{"compound": "HfCu5Al7", "space_group": "Imm2, #44", "method": "r2SCAN meta-GGA", "field gradient Vzz (Hf) [×10²¹ V/m²]": -4.88, "field gradient's asymmetry (Hf)": 0.38, "quadrupole coupling size (Hf) [MHz]": 398, "highest NQR line (Hf) [MHz]": 84.0}
{"compound": "HoRu2SiC", "space_group": "Cmcm, #63", "method": "r2SCAN meta-GGA", "field gradient Vzz (Ru) [×10²¹ V/m²]": -8.44, "field gradient's asymmetry (Ru)": 0.49, "quadrupole coupling size (Ru) [MHz]": 93.8, "highest NQR line (Ru) [MHz]": 27.0, "field gradient Vzz (Si) [×10²¹ V/m²]": 1.91, "field gradient's asymmetry (Si)": 0.35}
{"compound": "V4Mo2In3C3", "space_group": "C2/c, #15", "method": "r2SCAN meta-GGA", "field gradient Vzz (Mo) [×10²¹ V/m²]": -0.77, "field gradient's asymmetry (Mo)": 0.88, "quadrupole coupling size (Mo) [MHz]": 0.412, "highest NQR line (Mo) [MHz]": 0.111}
{"compound": "CsCeSnSe4", "space_group": "P21/m, #11", "method": "r2SCAN+rVV10", "field gradient Vzz (Cs) [×10²¹ V/m²]": 4.44, "field gradient's asymmetry (Cs)": 0.18, "quadrupole coupling size (Cs) [MHz]": 0.368, "highest NQR line (Cs) [MHz]": 0.079, "field gradient Vzz (Sn) [×10²¹ V/m²]": -4.16, "field gradient's asymmetry (Sn)": 0.88}
{"compound": "RbCuAu2S2", "space_group": "C2/m, #12", "method": "r2SCAN+rVV10", "field gradient Vzz (Rb) [×10²¹ V/m²]": -2.59, "field gradient's asymmetry (Rb)": 0.89, "quadrupole coupling size (Rb) [MHz]": 8.37, "highest NQR line (Rb) [MHz]": 4.71, "field gradient Vzz (Cu) [×10²¹ V/m²]": -7.38, "field gradient's asymmetry (Cu)": 0.18}
{"compound": "HfNi2ZnAl4", "space_group": "I4/mmm", "method": "r2SCAN meta-GGA", "field gradient Vzz (Al) [×10²¹ V/m²]": 2.11, "field gradient's asymmetry (Al)": 0.38, "quadrupole coupling size (Al) [MHz]": 7.46, "highest NQR line (Al) [MHz]": 2.18}
{"compound": "MoNi2Au", "space_group": "P4/mmm, #123", "method": "r2SCAN meta-GGA", "field gradient Vzz (Mo) [×10²¹ V/m²]": 1.94, "field gradient's asymmetry (Mo)": 0.00, "quadrupole coupling size (Mo) [MHz]": 1.03, "highest NQR line (Mo) [MHz]": 0.310, "field gradient Vzz (Ni) [×10²¹ V/m²]": -0.37, "field gradient's asymmetry (Ni)": 0.00}
{"compound": "LiTlPdO4", "space_group": "Imma", "method": "r2SCAN meta-GGA", "field gradient Vzz (Li) [×10²¹ V/m²]": 0.149, "field gradient's asymmetry (Li)": 1, "quadrupole coupling size (Li) [MHz]": 0.144, "highest NQR line (Li) [MHz]": 0.083, "field gradient Vzz (Tl) [×10²¹ V/m²]": 22.1, "field gradient's asymmetry (Tl)": 0.93}
{"compound": "Mo2RhB2", "space_group": "Immm, #71", "method": "r2SCAN meta-GGA", "field gradient Vzz (B) [×10²¹ V/m²]": -0.39, "field gradient's asymmetry (B)": 0.26, "quadrupole coupling size (B) [MHz]": 0.381, "highest NQR line (B) [MHz]": 0.193}
{"compound": "TaV6Mo2", "space_group": "C2/m", "method": "r2SCAN meta-GGA", "field gradient Vzz (Ta) [×10²¹ V/m²]": -7.39, "field gradient's asymmetry (Ta)": 0.04, "quadrupole coupling size (Ta) [MHz]": 567, "highest NQR line (Ta) [MHz]": 121, "field gradient Vzz (Mo) [×10²¹ V/m²]": -2.31, "field gradient's asymmetry (Mo)": 0.88}
{"compound": "AcAgSeS", "space_group": "R-3m, #166", "method": "r2SCAN+rVV10", "field gradient Vzz (Ag) [×10²¹ V/m²]": -2.21, "field gradient's asymmetry (Ag)": 0.00, "field gradient Vzz (Ac) [×10²¹ V/m²]": 14.6, "field gradient's asymmetry (Ac)": 0.00, "field gradient Vzz (Se) [×10²¹ V/m²]": -3.61, "field gradient's asymmetry (Se)": 0.00}
{"compound": "AgMnO3", "space_group": "Cmmm, #65", "method": "r2SCAN+U", "field gradient Vzz (Mn) [×10²¹ V/m²]": 2.47, "field gradient's asymmetry (Mn)": 0.77, "quadrupole coupling size (Mn) [MHz]": 19.7, "highest NQR line (Mn) [MHz]": 5.41}
{"compound": "LiCuPu2O2Se2", "space_group": "P-4m2, #115", "method": "r2SCAN meta-GGA", "field gradient Vzz (Li) [×10²¹ V/m²]": 0.00, "field gradient Vzz (Cu) [×10²¹ V/m²]": -0.30, "field gradient's asymmetry (Cu)": 0.00, "quadrupole coupling size (Cu) [MHz]": 1.60, "highest NQR line (Cu) [MHz]": 0.799, "field gradient Vzz (Se) [×10²¹ V/m²]": 7.21}
{"compound": "MgZnTeSe", "space_group": "R3m, #160", "method": "r2SCAN+rVV10", "field gradient Vzz (Mg) [×10²¹ V/m²]": 0.44, "field gradient's asymmetry (Mg)": 0.00, "quadrupole coupling size (Mg) [MHz]": 2.13, "highest NQR line (Mg) [MHz]": 0.640, "field gradient Vzz (Zn) [×10²¹ V/m²]": -0.25, "field gradient's asymmetry (Zn)": 0.00}
{"compound": "W5Mn", "space_group": "Cmmm, #65", "method": "r2SCAN meta-GGA", "field gradient Vzz (Mn) [×10²¹ V/m²]": 0.03}
{"compound": "C2Br2F4", "space_group": "P21/c, #14", "method": "r2SCAN+rVV10", "field gradient Vzz (C) [×10²¹ V/m²]": -2.87, "field gradient's asymmetry (C)": 0.70, "field gradient Vzz (Br) [×10²¹ V/m²]": 82.8, "field gradient's asymmetry (Br)": 0.04, "quadrupole coupling size (Br) [MHz]": 618, "highest NQR line (Br) [MHz]": 309}